DFT results

With r2SCAN+D3(BJ)-ATM, we obtain for RuIr3 [I4/mmm] a unit-cell volume (Z = 2) of 111.6 Å³ and a volume per atom of 13.95 Å³.

Calculations on HgZnSSe [Pmm2] with PBE yield a volume of the conventional unit cell of 100.5 Å³, a number of formula units Z of 1 and a volume per atom of 25.12 Å³.

With r2SCAN+rVV10, we obtain for LaMgAsS4 [C2] a unit-cell volume of 605.1 Å³ and a number of formula units Z of 4.

Calculations on BaEr2NiO5 [Immm] with PBEsol yield a unit cell volume of 234.7 Å³ and a number of formula units Z of 2.